First-principles data

Crystal, Space group, Case, Functional, Remark, Result
(NH4)2CrF5·6H2O, P-3c1, -, HSE, -, computed band gap 6.00 eV
C₁₂H₁₄CoN₄O₆S₂, P2₁/c, -, r²SCAN+rVV10, -, distance between the nearest oxygen and hydrogen atoms 0.97 Å; distance between the nearest carbon and hydrogen atoms 1.08 Å; distance between the nearest carbon and nitrogen atoms 1.17 Å; distance between the nearest oxygen and nitrogen atoms 1.32 Å; distance between the nearest carbon and oxygen atoms 1.35 Å; distance between the nearest carbon and sulfur atoms 1.63 Å
(010)-oriented dicalcium stannate surface, Pbam, -, r²SCAN, -, surface formation energy 1.44 J m⁻²
zirconium disulphide, P6₃mc, in the ZrSe₂ lattice, HSEsol, -, "computed direct gap Eg,dir 2.472 eV"
C₈H₁₀Cl₂O₂Ru, P1̄, -, r²SCAN+rVV10, -, effective mass of electrons 4.40 m_e
gallium sesquitelluride, Cc, -, r²SCAN + spin-orbit coupling, "The undoped crystal's own electrons and holes change the coefficient by 10 μV/K or more up to 10¹⁸ per cm³ at 900 K, and the second set's often at heavier doping and lower temperature too. Those values hang on the gap, and on giving electrons and holes the same relaxation time. r2SCAN usually makes a gap too narrow. HSE06 gives these bands a gap of 1.15 eV", "S (undoped, 600 K) -89 uV/K; S (undoped, 900 K) -111 uV/K"
CuIn₂WO₄, P1̄, -, r²SCAN, -, formation enthalpy -1.50 eV/atom
ordered W₀.₂₅Mo₀.₇₅, Fm3̄m, -, r²SCAN, -, TCR at 300 K 0.38 % per K; volume resistivity at 77 K 0.72 μΩ·cm; resistivity of a 8 nm nanowire along the most favorable of the three axes at 300 K 16 μΩ·cm; current-weighted carrier mean free path ℓ (300 K) 13 nm; Drude lifetime τD at T = 300 K 13 fs; electron thermal conductivity ke at 300 K (WF law) 110 W/m·K